InS₆Tb₃ (space group #58)
functional: r²SCAN shifted to the HSE06 gap
remark: 4f levels left out
calculated optical absorption onset relative to Eg: 0.62 eV
direct optical absorption onset E_onset at 10 μm⁻¹: 3.38 eV
direct optical absorption coefficient α at λ = 589 nm: 0.22 per μm
ideal solar cell efficiency for a 0.5 μm thick absorber with direct absorption only: 13.2 %

AgCs₃Si₄ (space group #59)
functional: r²SCAN shifted to the HSE06 gap
calculated optical absorption onset relative to Eg: 0.15 eV
ideal solar cell efficiency for a 0.5 μm thick absorber with direct absorption only: 23.8 %

Cu₂SSe₂Zr (space group #12)
functional: r²SCAN shifted to the HSE06 gap
calculated optical absorption onset relative to Eg: 0.43 eV
direct optical absorption onset E_onset at 10 μm⁻¹: 2.12 eV
direct optical absorption coefficient α at λ = 589 nm: 9.3 per μm
ideal solar cell efficiency for a 0.5 μm thick absorber with direct absorption only: 21.3 %

NaNpS₃Tl (space group #11)
functional: r²SCAN+rVV10 shifted to the HSE06 gap
calculated optical absorption onset relative to Eg: 0.36 eV
direct optical absorption onset E_onset at 10 μm⁻¹: 2.39 eV
direct optical absorption coefficient α at λ = 589 nm: 1.8 per μm
ideal solar cell efficiency for a 0.5 μm thick absorber with direct absorption only: 18.8 %

Li₂O₄Os (space group #2)
functional: r²SCAN shifted to the HSE06 gap
calculated optical absorption onset relative to Eg: 0.07 eV
direct optical absorption onset E_onset at 10 μm⁻¹: 2.20 eV
direct optical absorption coefficient α at λ = 589 nm: 2.6 per μm
ideal solar cell efficiency for a 0.5 μm thick absorber with direct absorption only: 21.8 %

AsSmTe (space group #62)
functional: r²SCAN+rVV10 shifted to the HSE06 gap
remark: 4f levels left out
calculated optical absorption onset relative to Eg: 0.07 eV
direct optical absorption onset E_onset at 10 μm⁻¹: 1.32 eV
direct optical absorption coefficient α at λ = 589 nm: 29 per μm
ideal solar cell efficiency for a 0.5 μm thick absorber with direct absorption only: 13.1 %

AgInSiSe4 (space group I-4)
functional: r²SCAN+rVV10 shifted to the HSE06 gap
calculated optical absorption onset relative to Eg: 0.16 eV
direct optical absorption onset E_onset at 10 μm⁻¹: 3.04 eV
direct optical absorption coefficient α at λ = 589 nm: 0.00 per μm
ideal solar cell efficiency for a 0.5 μm thick absorber with direct absorption only: 14.0 %

Sr2PtAmO6 (space group P21/c)
functional: r²SCAN shifted to the HSE06 gap
calculated optical absorption onset relative to Eg: 0.03 eV
direct optical absorption onset E_onset at 10 μm⁻¹: 2.13 eV
direct optical absorption coefficient α at λ = 589 nm: 8.5 per μm
ideal solar cell efficiency for a 0.5 μm thick absorber with direct absorption only: 21.5 %

CdK₂Si (space group #63)
functional: r²SCAN shifted to the HSE06 gap
calculated optical absorption onset relative to Eg: 0.41 eV
direct optical absorption onset E_onset at 10 μm⁻¹: 1.80 eV
direct optical absorption coefficient α at λ = 589 nm: 44 per μm
ideal solar cell efficiency for a 0.5 μm thick absorber with direct absorption only: 8.1 %

SrEuVO2Br2 (space group I4mm)
functional: r²SCAN+U shifted to the HSE06 gap
calculated optical absorption onset relative to Eg: 0.62 eV
direct optical absorption onset E_onset at 10 μm⁻¹: 3.90 eV
direct optical absorption coefficient α at λ = 589 nm: 0.00 per μm
ideal solar cell efficiency for a 0.5 μm thick absorber with direct absorption only: 7.9 %

Fe2VSe3 (space group P21/m)
functional: r²SCAN+rVV10 shifted to the HSE06 gap
calculated optical absorption onset relative to Eg: 0.31 eV
direct optical absorption onset E_onset at 10 μm⁻¹: 0.92 eV
direct optical absorption coefficient α at λ = 589 nm: 35 per μm
ideal solar cell efficiency for a 0.5 μm thick absorber with direct absorption only: 14.1 %

KMnBr4 (space group P-1)
functional: r²SCAN+U+rVV10 shifted to the HSE06 gap
calculated optical absorption onset relative to Eg: 0.12 eV
direct optical absorption onset E_onset at 10 μm⁻¹: 1.55 eV
direct optical absorption coefficient α at λ = 589 nm: 15 per μm
ideal solar cell efficiency for a 0.5 μm thick absorber with direct absorption only: 29.2 %

GeKSe₃Tl (space group #12)
functional: r²SCAN+rVV10 shifted to the HSE06 gap
calculated optical absorption onset relative to Eg: 0.39 eV
direct optical absorption onset E_onset at 10 μm⁻¹: 2.53 eV
direct optical absorption coefficient α at λ = 589 nm: 0.00 per μm
ideal solar cell efficiency for a 0.5 μm thick absorber with direct absorption only: 14.0 %

O₃RbRuSr (space group #12)
functional: r²SCAN shifted to the HSE06 gap
calculated optical absorption onset relative to Eg: 0.09 eV
direct optical absorption onset E_onset at 10 μm⁻¹: 3.22 eV
direct optical absorption coefficient α at λ = 589 nm: 0.00 per μm
ideal solar cell efficiency for a 0.5 μm thick absorber with direct absorption only: 15.1 %

Ca₃MgTe₄ (space group #123)
functional: r²SCAN+rVV10 shifted to the HSE06 gap
calculated optical absorption onset relative to Eg: 0.55 eV
direct optical absorption onset E_onset at 10 μm⁻¹: 3.56 eV
direct optical absorption coefficient α at λ = 589 nm: 0.00 per μm
ideal solar cell efficiency for a 0.5 μm thick absorber with direct absorption only: 7.6 %

CaO₈P₂Ru (space group #12)
functional: r²SCAN shifted to the HSE06 gap
calculated optical absorption onset relative to Eg: 0.09 eV
direct optical absorption onset E_onset at 10 μm⁻¹: 3.22 eV
direct optical absorption coefficient α at λ = 589 nm: 0.00 per μm
ideal solar cell efficiency for a 0.5 μm thick absorber with direct absorption only: 7.9 %

Co₃O₆Pa (space group #2)
functional: r²SCAN+U shifted to the HSE06 gap
calculated optical absorption onset relative to Eg: 0.30 eV
direct optical absorption onset E_onset at 10 μm⁻¹: 2.85 eV
direct optical absorption coefficient α at λ = 589 nm: 0.00 per μm
ideal solar cell efficiency for a 0.5 μm thick absorber with direct absorption only: 8.8 %

BrClCu (space group #8)
functional: r²SCAN+rVV10 shifted to the HSE06 gap
calculated optical absorption onset relative to Eg: 0.01 eV
direct optical absorption onset E_onset at 10 μm⁻¹: 2.56 eV
direct optical absorption coefficient α at λ = 589 nm: 0.00 per μm
ideal solar cell efficiency for a 0.5 μm thick absorber with direct absorption only: 14.4 %

Cs₂Np₃O₁₂Pd (space group #166)
functional: r²SCAN shifted to the HSE06 gap
calculated optical absorption onset relative to Eg: 0.52 eV
direct optical absorption onset E_onset at 10 μm⁻¹: 3.52 eV
direct optical absorption coefficient α at λ = 589 nm: 0.00 per μm
ideal solar cell efficiency for a 0.5 μm thick absorber with direct absorption only: 3.3 %

AcNaPb₂Se₄ (space group #139)
functional: r²SCAN+rVV10 shifted to the HSE06 gap
calculated optical absorption onset relative to Eg: 0.18 eV
direct optical absorption onset E_onset at 10 μm⁻¹: 2.10 eV
direct optical absorption coefficient α at λ = 589 nm: 10 per μm
ideal solar cell efficiency for a 0.5 μm thick absorber with direct absorption only: 28.2 %

Na₄Sb₂Sr (space group #166)
functional: r²SCAN+rVV10 shifted to the HSE06 gap
calculated optical absorption onset relative to Eg: 0.14 eV
direct optical absorption onset E_onset at 10 μm⁻¹: 2.26 eV
direct optical absorption coefficient α at λ = 589 nm: 6.7 per μm
ideal solar cell efficiency for a 0.5 μm thick absorber with direct absorption only: 29.2 %

CoK₅O₂S (space group #123)
functional: r²SCAN+rVV10 shifted to the HSE06 gap
calculated optical absorption onset relative to Eg: 0.00 eV
direct optical absorption onset E_onset at 10 μm⁻¹: 2.79 eV
direct optical absorption coefficient α at λ = 589 nm: 0.00 per μm
ideal solar cell efficiency for a 0.5 μm thick absorber with direct absorption only: 13.4 %

W3MoSe2S6 (space group P3m1)
functional: r²SCAN+rVV10 shifted to the HSE06 gap
calculated optical absorption onset relative to Eg: 0.90 eV
direct optical absorption coefficient α at λ = 589 nm: 7.3 per μm
ideal solar cell efficiency for a 0.5 μm thick absorber with direct absorption only: 11.9 %

Ba₃Ga₂Sb₄ (space group #15)
functional: r²SCAN+rVV10 shifted to the HSE06 gap
calculated optical absorption onset relative to Eg: 0.53 eV
direct optical absorption onset E_onset at 10 μm⁻¹: 1.68 eV
direct optical absorption coefficient α at λ = 589 nm: 27 per μm
ideal solar cell efficiency for a 0.5 μm thick absorber with direct absorption only: 18.7 %